First-principles data

HfPtSi2 in Pmn21 by GGA-PBEsol → unit cell volume (Z = 2) 121.7 Å³